crystal	symmetry	system	functional	lowest optical-branch frequency at the BZ center (negative for an imaginary mode) [cm⁻¹]
monoclinic RuAsTe	P2_1/c	+3.6% shear strain between [100] and [010]	HSE06	103.4
tetragonal Zr-Ag-Ga compound ZrAgGa2	P4/mmm	at 1.5 GPa	r²SCAN	93.21
rhombohedral La-Au-Ga compound LaAuGa2	R-3m	-	GGA-PBEsol	74.65
orthoenstatite-type MgGeO3	-	-2.25% biaxial strain in the (001) plane, other dimensions held	r²SCAN	56.23